Computed values

formula & symmetry & case & functional & remark & result & lab value \\
\hline
K2WO4 & C2/m & holes & r2SCAN + SOC & - & thermoelectric power at 600 K and a carrier density of 1e+18 cm⁻³ 740 uV/K; thermoelectric power at 600 K and a carrier density of 1e+19 cm⁻³ 542 uV/K; thermoelectric power at 600 K and a carrier density of 1e+20 cm⁻³ 345 uV/K; thermoelectric power at 600 K and a carrier density of 1e+21 cm⁻³ 157 uV/K & - \\
barium iridium tin antimonide Ba$_2$Ir$_4$Sn$_3$Sb & No. 115 & - & r²SCAN & - & Ba 5p PDOS per atom integrated over occupied states 6.0; centre of gravity of the occupied Ba 5p states with respect to the Fermi energy -13.22 eV; Ir 5d PDOS per atom integrated over occupied states 8.3; centre of gravity of the occupied Ir 5d states with respect to the Fermi energy -2.47 eV; Sn 5s PDOS per atom integrated over occupied states 1.5; centre of gravity of the occupied Sn 5s states with respect to the Fermi energy -7.86 eV & - \\
ordered Ga$_{0.5}$Al$_{0.5}$P & No. 115 & - & r²SCAN & - & lattice thermal conductivity along the most conductive direction at room temperature (BTE, r2SCAN) 57.20 W/m-K; r2SCAN isotope effect P = (κ$_{pure}$ − κ$_{nat}$)/κ$_{nat}$ on the lattice thermal conductivity at room temperature 2.8 % & - \\
Hf$_2$CoIr intermetallic & No. 123 & - & r²SCAN & - & worst-axis resistivity scaling figure of merit ρ$_0$ × λ 53.4 ×10⁻¹⁶ Ω m²; charge-current spin polarization P$_j$ 25 % & - \\
ScRh$_2$Sn intermetallic & No. 225 & - & r²SCAN & - & theoretical density 9.33 g/cc & - \\
BeCu$_2$SiTeSe$_3$ & No. 1 & - & GGA-PBEsol & - & heat of formation -0.33 eV atom⁻¹ & - \\
ordered YTe$_{0.5}$Se$_{0.5}$ & No. 194 & - & r2SCAN+rVV10 & - & ħω_p (intraband, unscreened) 2.46 eV; unscreened plasma energy (minimum over polarisation directions) 1.80 eV; lowest plasmon excitation energy 15.85 eV; localised surface plasmon Q factor (−ε$_1$/ε$_2$) for 633 nm light 0.47; solar absorptance α$_s$ (opaque) 47 %; visible light transmission (VLT) through a 10 nm film 46 % & - \\
FeZn intermetallic & No. 221 & - & HSE & - & cell volume per atom 13.6 Å^3/atom & - \\
Y6Sn2ON & Fm-3m & - & r²SCAN & - & DOS(E$_F$) (with SOC) 0.65 per eV per atom & - \\
Rh$_3$Mg$_2$In intermetallic & No. 123 & - & GGA-PBEsol & - & softest optical mode frequency at q = 0 (negative if unstable) 102.4 1/cm & - \\
C$_{14}$H$_{18}$N$_2$O$_5$Zn & No. 15 & - & r2SCAN+rVV10 & - & C46 7.8 GPa & - \\
cesium lithium titanium oxide Cs$_2$Li$_2$TiO$_4$ & No. 2 & - & r²SCAN & without LO-TO splitting & top zone-centre optical mode 774 1/cm & - \\
lanthanum cobalt titanium oxide La$_2$CoTiO$_6$ & No. 14 & at 600 K & r2SCAN+U & - & intragranular κ$_{lat}$ along the a axis (grain size 100 nm) 1.9 W/m-K; κ$_L$ ∥ b (within one 100 nm grain) 1.7 W/m-K; κ$_L$ ∥ c (within one 100 nm grain) 1.9 W/m-K & - \\
yttrium cobalt gallium germanide YCoGa$_3$Ge & No. 107 & - & r²SCAN & - & C11 191 GPa; C12 35.6 GPa; C13 60.9 GPa; C33 177 GPa; C44 51.9 GPa; C66 50.3 GPa & - \\
A-type yttrium oxide & - & - & r²SCAN & - & calculated E$_g$ (direct) 5.200 eV & Y2O3 (cubic, Ia-3): band gap = 5.6 eV \\
BaAg$_4$Al$_6$ intermetallic & No. 187 & - & r²SCAN & - & calculated bandgap 0.00 eV & - \\